Calculated properties

MoI2Cl (Cmcm) by r²SCAN+rVV10 -> volume of the conventional unit cell (Z = 4) 522.7 Å³
CsCuO (Cmcm) by r2SCAN -> volume of the conventional unit cell (Z = 4) 313.0 Å³, volume per atom 26.08 Å³
AgCu2AsSe4 (#121) by PBEsol -> unit cell volume (Z = 2) 355.4 Å³
Zr3SeS5 (#146) by HSE06+D3 -> volume of the unit cell (hexagonal axes) 640.1 Å³, number of atoms in the cell 27
β-silicon nitride by HSE06 -> cell volume V (14 atoms) 145.2 Å³, volume per atom 10.37 Å³
RhPdZnGa (#216) by r2SCAN -> cell volume V 219.3 Å³, number of formula units Z 4, volume per atom 13.71 Å³
HfNiAg (I4mm) by PET-OMat-S (machine-learned potential) -> conventional cell volume (6 atoms) 98.67 Å³
Cd2AsI (#156) by PBE+D3(BJ) -> volume of the unit cell 132.7 Å³, number of atoms in the cell 4
Sr2AlUO6 (#225) by r²SCAN+U -> unit cell volume (40 atoms) 528.0 Å³
NiIrPS3 (Pmn21) by r²SCAN+rVV10 -> cell volume V 186.1 Å³, number of formula units Z 2, volume per atom 15.51 Å³
Cs4RbAu5 (P4/mmm) by r2SCAN -> conventional cell volume 380.4 Å³, number of formula units Z 1
Er2Cu(SO4)2(TeO3)2 (#2) by r²SCAN+U -> volume of the unit cell 275.3 Å³, number of formula units Z 1
MgCdS2 (#59) by r2SCAN -> unit cell volume 152.3 Å³, number of formula units Z 2
alpha-molybdenum monoboride by r2SCAN -> cell volume V (16 atoms) 164.8 Å³
LuHf5 (P-62m) by r2SCAN -> volume of the unit cell 138.6 Å³, number of atoms in the cell 6, volume per atom 23.10 Å³
sodium peroxide (Na2O2) (#189) by PBE -> conventional cell volume 154.1 Å³, number of formula units Z 3